Computed values

According to r2SCAN, Ga4Ag4Mg3 (space group C2/m, monoclinic) has a cell volume of 391.4 Å³ and a number of formula units Z of 2.